Calculated properties

| Compound | Space group | Functional | Unit cell volume [Å³] | Number of formula units Z | Volume per atom [Å³] |
|---|---|---|---|---|---|
| AlB5N6 | Amm2 | optB88-vdW | 239.0 | 2 | 9.960 |